1. calcium carbodiimide in R3̄m: r2SCAN meta-GGA r2SCAN gap without the coupling 3.99 eV
2. MnZrB₂O₆ in R3̄: r²SCAN+U and HSE06 electronic permittivity 3.48, ionic permittivity 9.69, refractive index 1.87, birefringence 0.103, reflectance below the gap 0.091, electronic polarisability 11.3 Å³ per formula unit
3. CH₃N₃O₂Se in P1̄: r2SCAN meta-GGA mean electronic relative permittivity 2.711, long-wavelength refractive index (mean over directions) 1.646
4. Sr2In3Ge in Cm: r2SCAN meta-GGA electrons per atom (filled shells, In 5s) 1.3, band centre from the Fermi level (filled shells, In 5s) -5.53 eV, electrons per atom (filled shells, In 5p) 2.3, band centre from the Fermi level (filled shells, In 5p) -2.54 eV, electrons per atom (filled shells, Ge 4s) 1.5, band centre from the Fermi level (filled shells, Ge 4s) -8.30 eV